Calculated properties

crystal & space group & system & theory & remark & result \\
\hline
Zr2Ni2Sn & Cmmm & - & PET-OMat-S (machine-learned potential) & without LO-TO splitting & highest optical phonon frequency at Γ 247 1/cm \\
Y12MgNi6 & Im-3 & - & r2SCAN, from the optical spectrum & - & intraband plasma energy ħω_p 1.43 eV \\
P63/mmc ZrNi3(10-10)/P3121 Se(10-10) contact & - & - & r2SCAN+rVV10 with HSE06 band edges & this method failed a lab check: a barrier's change between two metals on one substrate & Φ_Bn 1.15 eV; Φ_Bp 0.43 eV \\
Pt3Ni3Zn2 & Pmmm & - & HSE06 & - & heat of formation -0.4 eV atom⁻¹ \\
C6H9ClN2 & P-1 & - & r2SCAN+rVV10 shifted to the HSE06 gap & - & absorption threshold for vertical transitions at α = 1 μm⁻¹ 5.05 eV; computed offset of the absorption onset above the band gap 0.20 eV; absorption threshold for vertical transitions at α = 10 μm⁻¹ 5.15 eV; linear absorption coefficient (direct transitions, 589 nm) 0.00 per μm; ideal solar cell efficiency η (thickness L = 0.5 μm, direct absorption) 0.0 % \\
ordered In0.6Al0.4P0.8Sb0.2 & R3m & - & PBEsol & without LO-TO splitting & highest optical phonon frequency at Γ 433 1/cm \\
AgNbO(SeO3)2 & Cmcm & one silver and one niobium atom with their lattice sites swapped, charge: 0 & r2SCAN+rVV10 & ends as another defect, in which an exchanged atom lies far from the site that it was given & site-exchange energy for two neighboring atoms 2.93 eV \\
Li4SeO5 & C2/c & n-type carriers & r2SCAN + SOC & - & thermopower S with 1e+18 carriers/cm³ at 300 K -458 μV/K; thermopower S with 1e+19 carriers/cm³ at 300 K -264 μV/K; thermopower S with 1e+20 carriers/cm³ at 300 K -100 μV/K; thermopower S with 1e+21 carriers/cm³ at 300 K -26 μV/K \\
Mg2HfO4 & Fd-3m & - & r2SCAN & - & cohesive energy with SOC 6.22 eV atom⁻¹ \\
L12 TiRh3 & - & +3% uniaxial strain parallel to [001] & HSE06 & - & wavenumber of the lowest-lying optical phonon at the Brillouin zone centre (negative if imaginary) 154.6 1/cm \\
Hf2GaO & P63/mmc & - & HSE06 & - & wavenumber of the lowest-lying optical phonon at the Brillouin zone centre (negative if imaginary) 59.74 1/cm \\
CrMn2GeC & I4/mcm & - & r2SCAN & - & d ln μ/d ln V of the magnetic moment μ 1.79; inverse volume compressibility 113 GPa \\